Simulation summary

Ca2CrAs2O9 (P2_1/m, monoclinic) was studied in r2SCAN (remark: another spin order may be lower), where its total magnetic moment equals 2.00 μB per formula unit. copper molybdenum oxide (Cu5MoO4) (P-1, triclinic) was studied in r2SCAN, where its magnetic moment equals 0.00 μB per formula unit. intermetallic Ru5Co4Ni (P4/m, tetragonal) was studied in PBEsol (remark: doubtful; another spin order may be lower), where its magnetic moment per formula unit equals 3.45 μB. Within LDA, iron cobalt sulfide (FeCo3S8) (R-3, rhombohedral) is found to have a total magnetic moment per formula unit of 2.72 μB. Within PBEsol, thallium cadmium tin telluride (Tl2CdSnTe4) (I-42m, tetragonal) is found to have a magnetic moment of 0.00 μB/formula unit. lithium manganese germanide (LiMn5Ge2) (R3m, rhombohedral) was studied in PBE, where its magnetic moment per formula unit equals 2.0 μB. Within PBEsol+SOC, intermetallic VCu8 (I4/mmm, tetragonal) (remark: another spin order may be lower) is found to have a magnetic moment of 2.54 μB per formula unit. intermetallic MnRhGa2 (P4/mmm, tetragonal) was studied in r2SCAN, where its magnetic moment per formula unit equals 2.79 μB. CaSiF6 (Fm-3m, cubic) was studied in r2SCAN0, where its net magnetic moment equals 0.00 μB/formula unit. Zr3ZnS (Cmcm) was studied in r2SCAN, where its total spin moment equals 0.00 μB/formula unit. Within r2SCAN, Ba3NiPd5 (Cm) is found to have a magnetic moment of 0.00 μB/formula unit. Within vdW-DF2, intermetallic CoPd3 (P6_3/mmc, hexagonal) is found to have a total magnetic moment of 3.05 μB/formula unit. strontium aluminum phosphide (Sr3AlP3) (P6_3/m, hexagonal) was studied in r2SCAN, where its magnetic moment per formula unit equals 0.00 μB. Within HSEsol, Li2AuSb (F-43m) is found to have a magnetic moment per formula unit of 0.00 μB. Within HSE06, intermetallic Fe5Co (P-1, triclinic) is found to have a net magnetic moment per formula unit of 16.41 μB. hafnium tungsten vanadium oxide (Hf2WVO8) (Cmmm, orthorhombic) was studied in PBEsol (remark: another spin order may be lower), where its total spin moment per formula unit equals 2.97 μB. ruthenium silver arsenide (Ru2Ag3As5) (I4/mmm, tetragonal) was studied in r2SCAN+rVV10, where its total spin moment equals 0.00 μB per formula unit. Within r2SCAN+rVV10, sodium erbium titanium oxide (NaErTi2O6) (Pmn2_1, orthorhombic) (remark: 4f moments left out) is found to have a magnetic moment of 0.00 μB/formula unit. Within r2SCAN+rVV10, CrBS3 (R-3c) is found to have a total spin moment of 0.00 μB/formula unit. Within revPBE, sodium lithium nickel oxide (NaLiNi4O6) (P-3m1, trigonal) (remark: doubtful) is found to have a net moment of 0.18 μB per formula unit. lanthanum nickel tin sulfide (La2NiSnS6) (Cc, monoclinic) was studied in r2SCAN+rVV10, where its net moment equals 0.00 μB per formula unit. Within PBE, scandium tungsten carbide (ScWC) (P4/nmm, tetragonal) is found to have a magnetic moment per formula unit of 0.1 μB. Within r2SCAN, Li7BeB (P-6m2) is found to have a magnetic moment per formula unit of 0.00 μB. Within PBE, K2OsO2Cl4 (I4/mmm) is found to have a total magnetic moment of 0.00 μB/formula unit.